First-principles data

Task: estimate the HSE result for Na₂IrBr₆ in P-31m, trigonal.
Answer: calculated band gap 0.55 eV